Simulation summary

Y2Se3 [Pnma] / r2SCAN+rVV10 / formation energy per atom: -2.19 eV/atom